Within DFT-r2SCAN, HgKCl in No. 63 is found to have a volume of 31.4 Å³ per atom.